Calculated properties

formula & functional & remark & result \\
\hline
P63/mmc TlInS2(0001) on P63/mmc MoSe2(0001) & r2SCAN+rVV10 with HSE06 band edges & - & barrier height for holes going from TlInS$_{2}$ to MoSe$_{2}$ 0.973 eV; barrier height for electrons going from MoSe$_{2}$ to TlInS$_{2}$ 0.355 eV \\
CrI$_{3}$ (0001) (R$\bar{3}$) deposited on Si (111) (Fd$\bar{3}$m) & r2SCAN+rVV10 with HSE06 band edges & - & barrier height for holes going from CrI$_{3}$ to Si -0.643 eV; barrier height for electrons going from Si to CrI$_{3}$ -0.279 eV \\
BeO (10$\bar{1}$0) (P6$_{3}$mc) deposited on BaSi$_{2}$O$_{5}$ (100) (Pnma) & r2SCAN+rVV10 with HSE06 band edges & - & barrier height for holes going from BeO to BaSi$_{2}$O$_{5}$ -0.567 eV; barrier height for electrons going from BaSi$_{2}$O$_{5}$ to BeO 2.35 eV \\
Ba$_{2}$ZnBi$_{2}$ (110) (Ibam) deposited on Nd$_{2}$O$_{2}$S (0001) (P$\bar{3}$m1) & r2SCAN+rVV10 with HSE06 band edges & 4f levels left out & barrier height for holes going from Ba$_{2}$ZnBi$_{2}$ to Nd$_{2}$O$_{2}$S 3.25 eV; barrier height for electrons going from Nd$_{2}$O$_{2}$S to Ba$_{2}$ZnBi$_{2}$ -0.61 eV \\
AlP (110) (F$\bar{4}$3m) deposited on InGaP$_{2}$ (112) (P$\bar{4}$m2) [zincblende (110)] & HSE06 & not checked against measurements & barrier height for holes going from AlP to InGaP$_{2}$ -0.78 eV; barrier height for electrons going from InGaP$_{2}$ to AlP -0.31 eV \\
R-3m RbLaO2(0001) on C2/c BiVO4(110) & r2SCAN+rVV10 with HSE06 band edges & - & barrier height for holes going from RbLaO$_{2}$ to BiVO$_{4}$ 2.22 eV; barrier height for electrons going from BiVO$_{4}$ to RbLaO$_{2}$ 3.83 eV \\
CuInS$_{2}$ (110) (I$\bar{4}$2d) deposited on AlInP$_{2}$ (112) (P$\bar{4}$m2) [zincblende (110)], lattice match 2 & r2SCAN+rVV10 with dielectric-dependent hybrid r2SCAN band edges & not checked against measurements & barrier height for holes going from CuInS$_{2}$ to AlInP$_{2}$ 0.29 eV; barrier height for electrons going from AlInP$_{2}$ to CuInS$_{2}$ -0.92 eV \\
F-43m ZnS(100) on P-1 HfZrO4(001) [baddeleyite (001)] & r2SCAN+rVV10 with HSE06 band edges & - & barrier height for holes going from ZnS to HfZrO$_{4}$ 2.35 eV; barrier height for electrons going from HfZrO$_{4}$ to ZnS 0.389 eV \\